Calculated properties

We ran AM05 on a neutral $\mathrm{K_{Sr}}$ center (site 2 of 2) in KSr$_2$InBr$_6$ (R3, No. 146) (30-atom simulation cell) and found that its net spin moment of the cell is 0.997 μB and its largest spin moment on one atom is 0.341 μB.